Simulation summary

compound	space group	expt.	functional	bulk elastic modulus [GPa]
LiTi4N5	I4/m	-	DFT (r2SCAN)	263
Ca3YRh8	R3m	-	DFT (r2SCAN)	144
V2AlC MAX phase	P63/mmc	bulk modulus = 201 GPa (MAX phase)	B3LYP	180
cubic GaAuBa	P2₁3	-	DFT (r2SCAN)	52